DFT results

* orthorhombic Ta₅W₃ (Cmmm): r2SCAN meta-GGA cell volume V 273.5 Å³, number of formula units Z 2, volume per atom 17.09 Å³
* orthorhombic InGaP₂ (Pmn2₁): PET-OMAD-S (machine-learned potential) volume of the unit cell 181.3 Å³, number of atoms in the cell 8
* geikielite (MgTiO₃) (R3̄): rigid-ion Morse (force field) unit-cell volume (hexagonal axes) 317.1 Å³, number of formula units Z 6
* orthorhombic Ge₂As₃P (Pmm2): HSE06 hybrid DFT volume of the unit cell 308.5 Å³, number of formula units Z 2
* SrSeO3 (P21/m): DFT (PBE) unit cell volume 160.6 Å³, number of atoms in the cell 10
* beta-SO₃: optB86b-vdW volume of the unit cell (Z = 4) 213.0 Å³, volume per atom 13.31 Å³
* In2NSb (P3m1): DFT (PBEsol) cell volume 93.51 Å³, number of formula units Z 1, volume per atom 23.38 Å³
* AlB2-type MgB₂ (P6/mmm): revPBE volume of the conventional unit cell 29.30 Å³, number of atoms in the cell 3, volume per atom 9.768 Å³
* orthorhombic Ni₂CuZn (Pmma): r2SCAN meta-GGA unit-cell volume 90.00 Å³, number of atoms in the cell 8
* tetragonal PdAgAuIn (I4̄m2): r2SCAN meta-GGA cell volume V 139.2 Å³, number of formula units Z 2, volume per atom 17.40 Å³
* γ-ZrH: DFT (PBEsol) cell volume V 50.86 Å³, number of formula units Z 2
* cubic Ni₇Zn (Fm3̄m): r2SCAN meta-GGA unit cell volume (32 atoms) 343.7 Å³
* hexagonal ZnSc₂HfO₆ (P6̄m2): DFT (PBEsol) conventional cell volume 120.4 Å³, number of formula units Z 1
* tetragonal Ba₃PtO₄ (I4/mmm): r2SCAN+rVV10 conventional cell volume (16 atoms) 286.4 Å³
* orthorhombic GeO₂ (Pbcn): r2SCAN meta-GGA cell volume 332.6 Å³, number of atoms in the cell 36, volume per atom 9.240 Å³
* zinc-blende AlP (F-43m): RPBE unit-cell volume 168.3 Å³, number of atoms in the cell 8
* Pd4Pt3In (C2/m): r2SCAN meta-GGA unit-cell volume (Z = 2) 248.8 Å³
* tetragonal Gd₂MnN₂ (I4/mmm): r2SCAN meta-GGA unit cell volume 156.5 Å³, number of atoms in the cell 10
* LiBeN (P21/c): r2SCAN meta-GGA cell volume 100.8 Å³, number of atoms in the cell 12
* CdZnTe2 (I-42d): r2SCAN+rVV10 unit cell volume (16 atoms) 498.6 Å³, volume per atom 31.16 Å³
* rhombohedral RbTaF₆ (R3̄): r2SCAN meta-GGA unit-cell volume (hexagonal axes, 24 atoms) 389.0 Å³, volume per atom 16.21 Å³
* Mg3ZnS2Te2 (C2): r2SCAN meta-GGA unit-cell volume (16 atoms) 426.5 Å³
* monoclinic MnS₃O₉ (Cc): r2SCAN+U cell volume V (52 atoms) 762.3 Å³
* Rb3O4F (I4/mmm): SevenNet-l3i5 (machine-learned potential) unit cell volume 348.2 Å³, number of atoms in the cell 16